DFT results

| crystal | symmetry | method | largest lasting moment of a d shell in the paramagnet [μB] | largest instantaneous moment of a d shell [μB] | mass enhancement of the quasiparticles |
|---|---|---|---|---|---|
| LaCoSi | P4/nmm | PBEsol+DMFT | 0.296 | 1.408 | 1.513 |